Computed values

Q: What does GGA-PBEsol give for B4N3P (P3m1, no. 156)?
A: The unit cell volume (Z = 1) is 57.11 Å³.

Task: estimate the r²SCAN result for Rb2SiF6 (Fm-3m).
Answer: unit cell volume 594.0 Å³ and number of atoms in the cell 36

Task: estimate the r²SCAN result for RbBaGdH6 (P-62c, no. 190).
Answer: unit cell volume 277.4 Å³ and number of formula units Z 2

Q: What does r2SCANh give for LaLu15O16Se8 (Cm, no. 8)?
A: The volume of the conventional unit cell is 1318 Å³ and the number of atoms in the cell is 80.

Q: What does MACE-MPA-0 (machine-learned potential) give for K2Se5 (C2/m, no. 12)?
A: The volume of the conventional unit cell is 430.7 Å³ and the number of formula units Z is 2.

Task: estimate the r²SCAN result for HfMoRh2Ge2 (P2_1/m, no. 11).
Answer: conventional cell volume 185.8 Å³ and number of atoms in the cell 12

Task: estimate the r2SCAN+rVV10 result for Mo3As4 (P6_3/m, no. 176).
Answer: unit cell volume (Z = 2) 271.7 Å³ and volume per atom 19.41 Å³

Task: estimate the r²SCAN result for Ta2Nb3B6 (Cmmm, no. 65).
Answer: cell volume V (22 atoms) 236.3 Å³

Q: What does DFT-LDA give for B2NSb (R3m, no. 160)?
A: The conventional cell volume (hexagonal axes) is 140.4 Å³ and the number of formula units Z is 3.

Q: What does rVV10 give for NaAlP2Se6 (C2, no. 5)?
A: The unit cell volume (Z = 2) is 500.8 Å³.

Task: estimate the r²SCAN result for MgHg5S5Se (Cm).
Answer: unit-cell volume 624.2 Å³ and number of atoms in the cell 24

Q: What does r2SCAN+U give for RhSbO4 (I4_1md, no. 109)?
A: The unit cell volume is 268.1 Å³, the number of atoms in the cell is 24 and the volume per atom is 11.17 Å³.

Q: What does GGA-PBE give for Li3Y3Al8 (Immm, no. 71)?
A: The volume of the unit cell (28 atoms) is 549.1 Å³ and the volume per atom is 19.61 Å³.

Task: estimate the GFN1-xTB (tight binding) result for Ag2ClI (R-3m, no. 166).
Answer: unit cell volume (hexagonal axes) 302.6 Å³ and number of formula units Z 3

Task: estimate the r²SCAN result for PtPd8 (I4/mmm, no. 139).
Answer: cell volume (Z = 2) 269.1 Å³

Task: estimate the MACE-MPA-0 (machine-learned potential) result for SiC2N4 (Pn-3m, no. 224).
Answer: conventional cell volume 297.4 Å³, number of atoms in the cell 14 and volume per atom 21.24 Å³